Simulation summary

compound & space group & theory & result \\
\hline
As$_{4}$Ca$_{3}$P$_{2}$Sr$_{3}$ & P-62m & DFT (r2SCAN) & unit-cell volume (Z = 1) 334.3 Å³ \\
Co$_{2}$FePd & P2/m & EAM (force field) & unit-cell volume 49.40 Å³; number of atoms in the cell 4; volume per atom 12.35 Å³ \\
C$_{10}$Cl$_{6}$S$_{2}$ & Pc & r²SCAN+rVV10 & unit-cell volume 604.8 Å³; number of atoms in the cell 36; volume per atom 16.80 Å³ \\
FeFrI$_{3}$ & C2/c & r²SCAN+U+rVV10 & unit-cell volume (20 atoms) 785.6 Å³ \\
Cl$_{6}$CrInV & P312 & r²SCAN+U+rVV10 & unit-cell volume (Z = 1) 235.3 Å³ \\
Sc2AlN3 & C2/c & PET-OMat-S (machine-learned potential) & unit-cell volume 254.8 Å³; number of atoms in the cell 24; volume per atom 10.62 Å³ \\
BaF$_{4}$Pb & I4$_{1}$/amd & DFT (r2SCAN) & unit-cell volume 444.2 Å³; number of atoms in the cell 24 \\
PdAu4Sn & P-1 & SevenNet-l3i5 (machine-learned potential) & unit-cell volume (Z = 1) 111.0 Å³ \\
Al2CrMoO6 & P-3m1 & r²SCAN+U & unit-cell volume (10 atoms) 100.2 Å³; volume per atom 10.02 Å³ \\
O3-LiO$_{2}$V & - & r²SCAN+rVV10 & unit-cell volume (hexagonal axes) 104.3 Å³; number of atoms in the cell 12 \\
ZnTe & P3m1 & Stillinger-Weber (force field) & unit-cell volume 454.2 Å³; number of formula units Z 8 \\
In2AlP3 & Cc & PET-OMAD-S (machine-learned potential) & unit-cell volume 565.9 Å³; number of formula units Z 4 \\
Pt4Ni4Ga & I4/mmm & MACE-MPA-0 (machine-learned potential) & unit-cell volume (Z = 2) 241.6 Å³ \\
ordered GaAs$_{0.8}$Sb$_{0.2}$ & I-4m2 & DFT-LDA & unit-cell volume 462.4 Å³; number of atoms in the cell 20; volume per atom 23.12 Å³ \\
AlBaBiS$_{4}$ & C2/m & DFT (PBEsol) & unit-cell volume (Z = 4) 776.5 Å³ \\
As$_{2}$Ga$_{3}$Sb & Imm2 & PET-OMat-S+D3(BJ) (machine-learned potential) & unit-cell volume 297.6 Å³; number of atoms in the cell 12; volume per atom 24.80 Å³ \\
Zr3NiSi4 & Pm & DFT (PBEsol) & unit-cell volume (Z = 1) 131.1 Å³; volume per atom 16.39 Å³ \\
Hf$_{3}$N$_{4}$Sc & Pm-3m & HISS & unit-cell volume 90.97 Å³; number of formula units Z 1 \\
SrHgAs & P-6m2 & TM & unit-cell volume (Z = 1) 80.08 Å³ \\
GaP$_{2}$Sb & R3m & PW91 & unit-cell volume (hexagonal axes) 328.2 Å³; number of atoms in the cell 12 \\
HfN$_{3}$Ti$_{2}$ & P-3m1 & DFT (r2SCAN) & unit-cell volume 61.44 Å³; number of atoms in the cell 6; volume per atom 10.24 Å³ \\
half-Heusler NaSbZn & - & PET-OMat-S (machine-learned potential) & unit-cell volume 289.7 Å³; number of formula units Z 4 \\
In4NP2Sb & P-4m2 & DFT (PBE) & unit-cell volume 204.2 Å³; number of atoms in the cell 8; volume per atom 25.52 Å³ \\
Fe$_{2}$Pd$_{9}$Pt & P4/mmm & MACE-MPA-0 (machine-learned potential) & unit-cell volume (12 atoms) 179.8 Å³; volume per atom 14.99 Å³ \\